First-principles data

According to r²SCAN, monoclinic La₃YIr₂ [C2/m, #12] has a total spin magnetic moment with spin-orbit coupling of 0.26 μB per formula unit.

At the r²SCAN level, tetragonal Ca₅Rh₂Sb [I4/mcm, #140] shows a total spin magnetic moment with spin-orbit coupling of 0.55 μB per formula unit.